hexagonal Nb₂Co₃Al (P6₃/mmc) / DFT-r2SCAN / density: 7.84 g/cm³ / energy above competing phases: 122 meV/atom / cohesive energy: 5.33 eV/atom / states at Fermi level: 0.94 per eV per atom
orthorhombic Zr₄AgAl₃ (Pmmm) / DFT-PBEsol / elastic Debye temperature: 325.0 K
Lu5Tl3 (P63/mcm) / DFT-r2SCAN / plasma frequency: 1.95 eV / rms Fermi velocity: 1.97 ×10⁵ m/s / resistivity times mean free path: 29.7 ×10⁻¹⁶ Ω m² / lowest plasma frequency: 1.92 eV / highest plasma frequency: 2.00 eV / resistivity times mean free path along best axis: 28.5 ×10⁻¹⁶ Ω m²
tetragonal Ti₃P (P4₂/n) / DFT-r2SCAN / shear modulus: 87 GPa / Young's modulus: 219 GPa
Bi3In5S12 (C2/m), interstitial In / r2SCAN with HSE06 band edges (remark: further charges may be stable) / zero phonon line (hole capture at charge +1): 1.12 eV / relaxation energy (hole capture at charge +1): 0.46 eV / mean phonon energy (hole capture at charge +1): 20 meV / lower bound on the Huang Rhys factor (hole capture at charge +1): 23.0 / classical barrier to nonradiative capture (hole capture at charge +1): 0.24 eV / emission peak if radiative (hole capture at charge +1): 0.66 eV
hilgardite-type Eu₂B₅O₉Cl / DFT-r2SCAN / electrons per atom (filled shells, O 2p): 4.5 / band centre from the valence band top (filled shells, O 2p): -7.22 eV / electrons per atom (filled shells, Cl 3p): 5.4 / band centre from the valence band top (filled shells, Cl 3p): -6.13 eV
tetragonal BaTi₂SnO₆ (P4/mmm) / DFT-PBEsol / median energy of the optical transitions: 5.040 eV
SrAuAs (I41md), (110) surface, 12.4 Å film / PBEsol+D3(BJ) / surface electron affinity: 3.50 eV